First-principles data

| crystal | symmetry | system | functional | cubic forces at classical thermal displacements percent of harmonic | four phonon percent of heat carrying phonons scattering | tunnelling percent of conductivity |
|---|---|---|---|---|---|---|
| Al9Ir2 | P2_1/c | at 300 K | DFT (r2SCAN) | 16 | 18 | 14 |
| KS2Sm | R-3m | at 300 K | r²SCAN+rVV10 | 20 | 7 | 2 |
| ordered ZnSnSb0.5P1.5 | C2 | at 300 K | r²SCAN+rVV10 | 18 | 14 | 0.00 |
| InO8P2Sc | I-4m2 | at 600 K | DFT (r2SCAN) | 18 | 11 | 13 |
| Ba3Fe2O9W | P6_3mc | at 300 K | r²SCAN+U | 16 | 7 | 19 |
| half-Heusler BiCoZr | - | at 600 K | DFT (r2SCAN) | 18 | 8 | 1 |
| sodium ferrite | P4_12_12 | at 300 K | r²SCAN+U | 20 | 12 | 12 |
| manganese tetraphosphide | Cc | at 600 K | DFT (r2SCAN) | 17 | 5 | 2 |
| CoFe4MgO8 | R3m | at 300 K | r²SCAN+U | 16 | 4 | 3 |
| GeHfS4 | Cmc2_1 | at 600 K | r²SCAN+rVV10 | 23 | 10 | 3 |
| F3Zn | R-3c | at 300 K | DFT (r2SCAN) | 26 | 7 | 8 |
| IrO6Sc3 | R-3 | at 300 K | DFT (r2SCAN) | 15 | 2 | 5 |
| Hf2N2Se | P-3m1 | at 600 K | DFT (r2SCAN) | 18 | 17 | 2 |
| O12Se2TlV3 | P6_3 | at 300 K | r²SCAN+rVV10 | 14 | 10 | 33 |
| InSbTe2 | R3m | at 300 K | r²SCAN+rVV10 | 26 | 19 | 17 |